## TaNbPt4Al6 (I4/mmm)
optPBE-vdW results
unit cell volume (24 atoms): 378.4 Å³

## In (R-3m)
HSE06 results
unit-cell volume (hexagonal axes, 36 atoms): 1189 Å³